Simulation summary

crystal; symmetry; case; functional; result; observed
UGa3; Pm-3m; -; LDA+SOC; "density of states within about 0.4 eV of the Fermi level 1.454 states/eV per atom; largest spin moment on one atom 1.490 μB; largest orbital moment on one atom, in size 1.612 μB"; ordered moment 0.95 μB (Cu3Au type, for U, 27 K, neutron diffraction)
La3Pd12Sc; P4/mmm; -; MGGAC; density of states within about 0.4 eV of the Fermi level 0.321 states/eV per atom; -
AlGaIn2Ta2Zr2; P4mm; 1 + 1 superlattice; HSE06; "density of states within about 0.4 eV of the Fermi level 0.381 states/eV per atom; shear modulus (Hill average) 63.39 GPa; Young's modulus (Hill average) 163.2 GPa; elastic constant C11 251.4 GPa; elastic constant C12 55.16 GPa; elastic constant C13 82.01 GPa"; -
Mg4Nb2Pd3Au3; I4/mmm; -; r²SCAN-L; density of states within about 0.4 eV of the Fermi level 0.535 states/eV per atom; -
TiMo3Se2Te6; P3m1; +2% uniaxial strain along [1-100]; optB88-vdW; density of states within about 0.4 eV of the Fermi level 0.309 states/eV per atom; -
Al2As5In3; C2/m; neutral antisite In on the Al sublattice, 30-atom cell; GAM; density of states within about 0.4 eV of the Fermi level 0.474 states/eV per atom; -
IrSiTi; Pnma; -; MS1; density of states within about 0.4 eV of the Fermi level 0.606 states/eV per atom; -
AgY4Zn; P4/mmm; neutral vacancy on the Y sublattice (next to 4 Zn), 24-atom cell; r²SCAN+SOC; density of states within about 0.4 eV of the Fermi level 1.066 states/eV per atom; -
Co3Hg2ZnZr3; Amm2; -; HSE06; "density of states within about 0.4 eV of the Fermi level 0.467 states/eV per atom; spin polarisation near the Fermi level 8.60 %; largest spin moment on one atom 1.904 μB"; -
L12 Co3Ti; -; substitutional Bi on the Ti site, 1 in 8; WC; "density of states within about 0.4 eV of the Fermi level 1.321 states/eV per atom; spin polarisation near the Fermi level -42.87 %; largest spin moment on one atom 0.946 μB"; -
N4PSbU4; Cmmm; -; rVV10; "density of states within about 0.4 eV of the Fermi level 1.381 states/eV per atom; spin polarisation near the Fermi level 91.23 %; largest spin moment on one atom 1.251 μB; energy of mixing from U2SbN2 and U2PN2 in the I4/mmm structure 24.45 meV/atom"; -
Mo6Ru7; R-3m; -; r²SCAN+rVV10; density of states within about 0.4 eV of the Fermi level 1.017 states/eV per atom; -
FeMn4Ni4Ru3Sn4; P-43m; -; HSE06; "density of states within about 0.4 eV of the Fermi level 0.302 states/eV per atom; spin polarisation near the Fermi level 19.40 %; largest spin moment on one atom 4.095 μB"; -
PdPtSb2; P-3m1; neutral antisite Pd on the Sb sublattice, 36-atom cell; r²SCAN+SOC; density of states within about 0.4 eV of the Fermi level 0.476 states/eV per atom; -
Fe11RuSi2; Cm; close pair; PBEsol; "density of states within about 0.4 eV of the Fermi level 0.888 states/eV per atom; spin polarisation near the Fermi level 23.53 %; net spin moment of the cell 45.27 μB; largest spin moment on one atom 2.435 μB; interaction energy of the pair (negative for attraction) -0.528 eV"; -
HfMg3Zr2; I4/mmm; -1% biaxial strain in the (110) plane; r2SCAN; "density of states within about 0.4 eV of the Fermi level 0.658 states/eV per atom; energy relative to the unstrained cell 0.776 meV/atom; mean in-plane stress, positive in tension -0.562 GPa"; -